When GdAu2Zn3 [P6/mmm] is calculated with r²SCAN, the unit cell volume (6 atoms) is 108.8 Å³ and the volume per atom is 18.13 Å³. We ran PET-OMat-S (machine-learned potential) on HfIrCu [Cmcm] and found that its unit cell volume (12 atoms) is 195.7 Å³. We ran r²SCAN on Ba2Ag4In5 [Fmmm] and found that its unit cell volume (Z = 4) is 1178 Å³. When LaAu2Bi [P63/mmc] is calculated with r²SCAN+rVV10, the unit cell volume is 199.7 Å³ and the number of formula units Z is 2.